r²SCAN run on O5 Ti1 W1 in Amm2, orthorhombic finished: unit cell volume (14 atoms) = 180.7 Å³, volume per atom = 12.91 Å³
LDA run on SnSiGe2 in P-4m2 finished: unit cell volume = 96.01 Å³, number of atoms in the cell = 4, volume per atom = 24.00 Å³
r²SCAN run on La3 Mg1 in P4/mmm, tetragonal finished: cell volume = 140.8 Å³, number of atoms in the cell = 4
HISS+SOC run on Pb5 S4 Se1 in R-3m, rhombohedral finished: volume of the unit cell (hexagonal axes, 30 atoms) = 799.5 Å³
PBE+U run on MnSb2O6 (manganese antimonate) in P321, trigonal finished: unit cell volume = 333.2 Å³, number of atoms in the cell = 27
GGA-PBEsol run on Mo1 S1 Te1 in F-43m, cubic finished: unit cell volume = 1043 Å³, number of formula units Z = 16
r²SCAN run on HfZrO4 (HZO) in P2_1, monoclinic finished: volume of the unit cell (12 atoms) = 135.1 Å³
PBE+U run on EuInO2Cl in Cmcm finished: unit cell volume (20 atoms) = 435.0 Å³